Computed values

At the r2SCAN with HSE06 band edges level, Sb on Ge's site in LiGeBO4 (I-4) (remark: further charges may be stable) shows an E_ZPL (hole capture, initial charge -1) of 3.91 eV, a reorganization energy for hole capture by the q = -1 defect of 1.62 eV, a mean energy of the phonons coupled to hole capture by a centre of charge -1 of 60 meV, a lower-bound Huang-Rhys factor for capture of a hole by the defect with charge -1 of 26.8, a classical barrier for nonradiative hole capture in charge state -1 of 0.81 eV and an emission peak energy for radiative hole capture in charge state -1 of 2.29 eV. At the r2SCAN level, Cu2NiCo (#123) shows an E_f of 0.14 eV/atom. According to PBEsol, Sc5Bi (0 1 0) (#65) (20.9 Å slab) has a surface energy of 1.51 J m⁻². At the r2SCAN level, a randomly mixed alloy of Cu2ZnGe0.75Sn0.25S4 (#121) shows an average Ge–S bond length of 2.26 Å and an average Sn–S bond length of 2.42 Å.